r2SCAN predicts that MoPt₆Ga in P4/mmm has a states at the Fermi level of 0.53 per eV per atom.
r2SCAN gives MnIr₂Te₆ in C2/m a states at the Fermi level of 0.38 per eV per atom.
r2SCAN predicts that PtCu₅Al₆ in Immm has a states at the Fermi level of 0.21 per eV per atom.
r2SCAN gives Ba₄Sr₃In in P4/mmm a states at the Fermi level of 0.52 per eV per atom.
r2SCAN gives K₈In₁₁ in R-3c a states at the Fermi level of 0.43 per eV per atom.
r²SCAN+rVV10 predicts that La2Sn3Bi3 in Pmmm has a states at the Fermi level of 0.64 per eV per atom.
r2SCAN gives NaMg4Pd5 in P4/mmm a states at the Fermi level of 0.26 per eV per atom.
r2SCAN predicts that Sc3CoGa3Si2 in P-62m has a states at the Fermi level of 0.26 per eV per atom.
r2SCAN gives MoCrP2 in P63/mmc a states at the Fermi level of 0.31 per eV per atom.
r2SCAN gives BaRhIn₆ in P4/mmm a states at the Fermi level of 0.37 per eV per atom.
r2SCAN predicts that MgCuAl₄ in Cmcm has a states at the Fermi level of 0.31 per eV per atom.
r²SCAN+rVV10 gives In₂BiAs in I-42d a states at the Fermi level of 0.004 per eV per atom.
r2SCAN gives FeCo₁₄Ga in Cmmm a states at the Fermi level of 0.77 per eV per atom.
r2SCAN gives La₆Pt₅Cu in P-1 a states at the Fermi level of 0.66 per eV per atom.
r2SCAN gives Gd2Ni2Sn in Cmmm a states at the Fermi level of 0.67 per eV per atom.
r2SCAN predicts that CaCu₂Al₃ in Cmcm has a states at the Fermi level of 0.17 per eV per atom.